Calculations on Sr₂CdSb₂ [No. 36] with PET-OMAD-S (machine-learned potential) yield a cell volume of 651.4 Å³ and a number of atoms in the cell of 20.
With PBEsol, we obtain for TiNb2CN2 [P3m1] a cell volume of 63.35 Å³ and a number of atoms in the cell of 6.
With PET-OMat-S (machine-learned potential), we obtain for ScCoH₃ [No. 63] a cell volume of 155.8 Å³ and a number of formula units Z of 4.
Calculations on CaZrO3 [I4/mcm] with r2SCAN yield a cell volume of 264.4 Å³, a number of atoms in the cell of 20 and a volume per atom of 13.22 Å³.
With optB88-vdW, we obtain for CePt2 [Fd-3m] a cell volume (Z = 8) of 470.4 Å³.
Calculations on AgAuCu₄ [No. 12] with PBEsol yield a cell volume of 321.0 Å³ and a number of atoms in the cell of 24.
Calculations on In2NP [R3m] with optB88-vdW yield a cell volume (hexagonal axes, Z = 3) of 255.0 Å³.
Calculations on Nb₂AlC MAX phase [No. 194] with PBEsol yield a cell volume of 114.3 Å³ and a number of formula units Z of 2.
Calculations on LaTaO₄ [No. 115] with CHGNet 0.3.0 (machine-learned potential) yield a cell volume (6 atoms) of 76.20 Å³.
Calculations on Fe3CoPt3Ni5 [Pmm2] with r2SCAN yield a cell volume of 147.4 Å³, a number of formula units Z of 1 and a volume per atom of 12.29 Å³.
Calculations on MnVI₄ [No. 74] with r2SCAN+rVV10 yield a cell volume of 779.0 Å³ and a number of formula units Z of 4.
With PBE, we obtain for Ho₂MgSi₂ [No. 127] a cell volume (10 atoms) of 213.6 Å³ and a volume per atom of 21.36 Å³.
With LDA, we obtain for AlGaN2 [R-3m] a cell volume (hexagonal axes) of 104.1 Å³ and a number of formula units Z of 3.
With r2SCAN, we obtain for Cu₂GaBSe₄ [No. 82] a cell volume of 308.7 Å³ and a number of formula units Z of 2.
Calculations on YbFe2O4 [R-3m] with r2SCAN yield a cell volume (hexagonal axes) of 255.8 Å³ and a number of formula units Z of 3.
Calculations on CdBe4S2Se3 [Imm2] with r2SCAN+rVV10 yield a cell volume of 356.5 Å³, a number of formula units Z of 2 and a volume per atom of 17.83 Å³.
Calculations on Y₅Sn₃ [No. 193] with revPBE yield a cell volume (Z = 2) of 468.3 Å³.
Calculations on NaSrGaF₆ [No. 149] with MS-PBEl yield a cell volume of 137.5 Å³ and a number of atoms in the cell of 9.
Calculations on In2O3 [P63/mmc] with HSE06 yield a cell volume of 133.5 Å³ and a number of atoms in the cell of 10.
Calculations on SrCu₂Ga₃ [No. 191] with r2SCAN yield a cell volume of 105.2 Å³ and a number of formula units Z of 1.
Calculations on Cs₂MgI₄ [No. 139] with r2SCAN+D3(BJ)-ATM yield a cell volume (Z = 2) of 639.1 Å³ and a volume per atom of 45.65 Å³.
Calculations on Sc₃Sb₂Se [No. 12] with r2SCAN yield a cell volume of 570.2 Å³ and a number of formula units Z of 4.
Calculations on LiLa(CN2)2 [P21/m] with r2SCAN+rVV10 yield a cell volume (Z = 2) of 201.9 Å³.
With GFN1-xTB (tight binding), we obtain for NbS₂ [No. 164] a cell volume (3 atoms) of 45.96 Å³.